Calculated properties

We ran r²SCAN on PaCa3N4 (space group P2/c, #13) and found that its net moment is 0.1 μB per atom.
We ran r²SCAN on α-quartz-type GaAsO4 (space group P3121) and found that its mean phonon frequency (Ga) is 246 cm-1, its mean phonon frequency (As) is 334 cm-1 and its mean phonon frequency (O) is 485 cm-1.